Simulation summary

| formula | symmetry | method | remark | result |
|---|---|---|---|---|
| Nb5VN3 | Cm | PET-OMat-S (machine-learned potential) | - | conventional cell volume 239.5 Å³; number of formula units Z 2 |
| W2S3Te | P3m1 | SevenNet-l3i5+D3(BJ) (machine-learned potential) | - | conventional cell volume 114.4 Å³; number of formula units Z 1 |
| TaBaO2 | C2/m | PBEsol | doubtful: it relaxed to a cell whose proportions differ from the given one's by over 8% | conventional cell volume 112.7 Å³; number of atoms in the cell 8 |
| Cu2IrCoHf2Sc2 | P-4m2 | r2SCAN | - | conventional cell volume (8 atoms) 131.3 Å³; volume per atom 16.41 Å³ |
| Ni2YC2 | Cmcm | r2SCAN | - | conventional cell volume 224.6 Å³; number of formula units Z 4 |
| WAlO4 | Cmmm | r2SCAN | - | conventional cell volume 119.3 Å³; number of atoms in the cell 12; volume per atom 9.939 Å³ |
| rubidium fluorosilicate (Rb2SiF6) | Fm-3m | r2SCAN0 | - | conventional cell volume 586.4 Å³; number of formula units Z 4 |
| kagome iron germanide | - | r2SCAN | - | conventional cell volume 88.02 Å³; number of atoms in the cell 6; volume per atom 14.67 Å³ |
| CaSr2F6 | P-3m1 | r2SCAN | - | conventional cell volume 274.7 Å³; number of atoms in the cell 18 |
| RhKTe2 | R-3m | r2SCAN+rVV10 | - | conventional cell volume (hexagonal axes, Z = 3) 331.4 Å³ |
| Li3AsO4 | Pmn21 | r2SCAN | - | conventional cell volume 165.8 Å³; number of atoms in the cell 16; volume per atom 10.36 Å³ |
| K5H3F2 | C2/m | SevenNet-0+D3(BJ) (machine-learned potential) | - | conventional cell volume 410.9 Å³; number of atoms in the cell 20; volume per atom 20.55 Å³ |
| V2KF7 | Cmmm | PBE+U | - | conventional cell volume 268.8 Å³; number of atoms in the cell 20 |
| GaMnV6 | P4/mmm | r2SCAN | - | conventional cell volume (8 atoms) 105.4 Å³ |
| Ir3W2B5 | Imm2 | r2SCAN | - | conventional cell volume (Z = 2) 212.6 Å³ |
| AlPd3Ti | Cmcm | r2SCAN | - | conventional cell volume 296.8 Å³; number of atoms in the cell 20; volume per atom 14.84 Å³ |
| Ga2Ti6C | P4/mmm | r2SCAN | - | conventional cell volume 136.3 Å³; number of atoms in the cell 9 |
| CuP4S3I | Cmce | r2SCAN+rVV10 | - | conventional cell volume (72 atoms) 1738 Å³; volume per atom 24.14 Å³ |
| SnNiCu2 | P4/nmm | r2SCAN | - | conventional cell volume 107.8 Å³; number of formula units Z 2; volume per atom 13.48 Å³ |
| Sc4Li3Po8 | P-3m1 | r2SCAN+rVV10 | - | conventional cell volume 429.9 Å³; number of atoms in the cell 15 |
| Cs2Sr2PBi | P4mm | r2SCAN+D3(BJ)+SOC | - | conventional cell volume 260.9 Å³; number of formula units Z 1; volume per atom 43.48 Å³ |
| Cu6Si | R-3m | r2SCAN | - | conventional cell volume (hexagonal axes) 243.2 Å³; number of formula units Z 3; volume per atom 11.58 Å³ |
| Zr3HfS8 | P-42m | SevenNet-l3i5+D3(BJ) (machine-learned potential) | - | conventional cell volume 246.4 Å³; number of atoms in the cell 12 |
| WCdLiF8 | I-4 | r2SCAN+U | - | conventional cell volume (Z = 2) 262.7 Å³ |